When trigonal KAgPuCl6 (P-31c, #163) is calculated with r2SCAN+U, the mean Bader atomic volume of potassium is 22.4 Å^3, the mean Bader atomic volume of silver is 19.7 Å^3, the mean Bader atomic volume of plutonium is 18.1 Å^3 and the mean Bader atomic volume of chlorine is 34.5 Å^3.

We ran r2SCAN+U on monoclinic K3Ti8O17 (Cm, #8) and found that its mean atomic volume is 12.9 Å³/atom.

When the (101) surface of Hf3Pd4P3 (Pnma) (ending in Pd (out of PdP) over Hf, Pd, P (out of PdP) and PdP) is calculated with r2SCAN meta-GGA, the E_surf is 1.73 J/m².

When orthorhombic CaLaCuS3 (Pnma, #62) is calculated with r2SCAN shifted to the HSE06 gap, the calculated optical absorption onset relative to Eg is 0.29 eV, the direct absorption onset at α = 10 μm⁻¹ is 3.36 eV, the α at 589 nm (direct transitions only) is 0.26 per μm and the ideal solar conversion efficiency of a 0.5 micron thick PV cell without phonon-assisted absorption is 16.5 %.

When orthorhombic Cs2HfS3 (Cmcm, #63) (300 K) is calculated with r2SCAN+rVV10, the median phonon group velocity (heat-carrying modes, κ_max direction) is 1.9 km s⁻¹ and the median lifetime of heat-carrying phonons along the direction of highest thermal conductivity is 0.91 ps.

We ran r2SCAN+rVV10 on orthorhombic Cs2Co2PtSe4 (Fmmm, #69) and found that its energy above hull (E_hull) is 58 meV atom⁻¹, its atomization energy per atom is 3.88 eV/atom, its ρ_calc is 6.16 g/cm³ and its E_form (SOC) is -0.703 eV/atom.

We ran HSE06 hybrid DFT on the N_{O}-Cu_{i} complex in monoclinic hafnia (P2_1/c, #14) (remark: the host may rearrange around N_O–Cu_i(-2)) and found that its pairing energy (isolated defects minus complex) for Fermi level at the conduction band minimum is 0.11 eV.

When the interface of Al0.4375Ga0.5625N with Al0.5625Ga0.4375N grown on GaN(0001) is calculated with HSE06 + spin-orbit coupling, the conduction band step from Al0.4375Ga0.5625N to Al0.5625Ga0.4375N is 0.166 eV, the calculated energy gap of Al0.4375Ga0.5625N is 4.003 eV and the calculated energy gap of Al0.5625Ga0.4375N is 4.217 eV.

We ran r2SCAN meta-GGA on Zr10VBi5 (I422) and found that its absolute value of the spin moment μS at the V site (SOC included) is 1.78 μ_B.

When tetragonal YMo2Ga4 (I4/mmm, #139) is calculated with r2SCAN meta-GGA, the Bader partial charge averaged over Y sites is 1.61 e, the Bader partial charge averaged over Mo sites is 0.08 e and the Bader partial charge averaged over Ga sites is -0.44 e.

When hexagonal MgRuP (P-62m, #189) is calculated with r2SCAN meta-GGA, the ruthenium 4d occupation number per atom is 7.6, the occupied Ru 4d band center relative to the Fermi level is -2.62 eV, the phosphorus 3p occupation number per atom is 4.0 and the occupied P 3p band center relative to the Fermi level is -4.58 eV.

We ran r2SCAN meta-GGA on Ba2Rh3PtSn4 (P-4m2) and found that its energy width ΔE of the hyperbolic window is 0.00 eV and its mean imaginary part of the interband dielectric function from 800 to 2500 nm is 35.